Calculated properties

Compound; Space group; System; Functional; Surface electron affinity [eV]
tetragonal BeCdO2(110) surface; I-42d, tetragonal; 4.9 Å film; GGA-PBEsol; 4.0
CuO; P42/mmc; (112) surface, ending in CuO over CuO, from the bulk band edges; r²SCAN; 4.7
cubic F6FeLa(001) surface; Fm-3m, cubic; 4.3 Å film; HSE12; 3.8
monoclinic Cu2Nb8O21(100) surface; C2/m, monoclinic; terminated by Nb over 2 O, from the bulk band edges; HSE; 3.4
CuCd2InS4; I-42m; (001) surface, ending in half a plane of Cd over 2 S, from the bulk band edges; r²SCAN; 4.1
orthorhombic CaO6Sn2Sr(100) surface; Pmn21, orthorhombic; terminated by SrCaO2 over 2 O, from the bulk band edges; r²SCAN; 1.8
orthorhombic Ag2BiSbSe4(110) surface; Imma, orthorhombic; 11.4 Å film; GGA-PBEsol; 4.1
weberite-type La3O7Ta(001) surface; -; terminated by La2O3 over 2 O, from the bulk band edges; r²SCAN; 0.3
PdCrSbO6; P42nm; (110) surface, ending in 3 O over Pd2Cr2Sb2O6, from the bulk band edges; r²SCAN+U; 6.2
BaSrCa2Se4; P2/m; (31-1) surface, ending in BaSrCa2Se4 over BaSrCa2Se4, from the bulk band edges; HSE; 2.3
calcite calcium carbonate(10-11) surface; R-3c, rhombohedral; terminated by half a plane of CaO2 over CO, from the bulk band edges; HSE; 0.2
tetragonal LaMnOSb(110) surface; P4/nmm, tetragonal; terminated by half a plane of MnO over LaSb, from the bulk band edges; HSE; 2.8
tetragonal Bi2FePdZr2(001) surface; I-42d, tetragonal; terminated by Zr2Bi2 over FePd, from the bulk band edges; HSE; 3.0
Cs2MgI4; I4/mmm; (100) surface, 8.7 Å film; HSE03; 2.3
orthorhombic trirubidium arsenate(010) surface; Pnma, orthorhombic; terminated by Rb over O, from the bulk band edges; HSE; -0.1
orthorhombic germanium(II) fluoride(211) surface; Pnma, orthorhombic; terminated by half a plane of F over F, half a plane of Ge, half a plane of F and F, from the bulk band edges; HSE; 2.9
monoclinic Al4AsGaP4(010) surface; Cm, monoclinic; 5.8 Å film; WC; 5.0
chalcopyrite AlAs2In(110) surface; -; terminated by As over InAl, from the bulk band edges; r²SCAN+rVV10; 4.0
monoclinic barium molybdate(VI); C2/m, monoclinic; (010) facet, terminated by 2 O (out of MoO2) over Mo (out of MoO2) and Ba, from the bulk band edges; r²SCAN; 3.5
orthorhombic dithorium oxide phosphate(201) surface; Cmce, orthorhombic; terminated by O (out of ThO) over half a plane of O, OP, Th (out of ThO) and O, from the bulk band edges; r²SCAN; 1.9
CuNiF4; P21/c; (100) surface, ending in F over Cu, from the bulk band edges; HSE; 3.9
orthorhombic CFLaN2(100) surface; Cmcm, orthorhombic; terminated by CFLaN2 over CFLaN2, from the bulk band edges; HSE; 1.5
orthorhombic SbScTe3(102) surface; Pnma, orthorhombic; terminated by Te over SbTe (out of SbTe3), Te, Sb, Te, Sc, Sc, Te, Sb, 3 Te (out of SbTe3) and Sc, from the bulk band edges; r²SCAN+rVV10; 3.9
tetragonal Ag2Se4SiZn(110) surface; I-4, tetragonal; terminated by half a plane of AgZn over Se, from the bulk band edges; HSE; 4.2
BeSnAsP; Cc; (001) surface, ending in half a plane of AsP over BeSn, from the bulk band edges; r²SCAN; 4.3
orthorhombic Br3InMg(100) surface; Pnma, orthorhombic; terminated by In over Br, Br, Mg, In, Br, Br and Mg, from the bulk band edges; r²SCAN+rVV10; 2.7
monoclinic bismuth oxyselenide(110) surface; C2/c, monoclinic; terminated by Se over Bi, from the bulk band edges; r²SCAN+rVV10; 3.9
Li2O2; C2/m; (20-1) surface, ending in Li over O, from the bulk band edges; r²SCAN; 0.9
orthorhombic O7SbY3(110) surface; Cmcm, orthorhombic; terminated by half a plane of O over 3 O, from the bulk band edges; HSE; 2.9
rhombohedral Ge2SeTe(11-20) surface; R3m, rhombohedral; 4.1 Å film; HSE; 3.9
MgAgAs-type AuScSn(110) surface; -; terminated by AuScSn over AuScSn, from the bulk band edges; r²SCAN; 4.1
tetragonal Ag2Ba2CoO2Se2(103) surface; I4/mmm, tetragonal; terminated by BaAg over OSe2, from the bulk band edges; r²SCAN; 2.5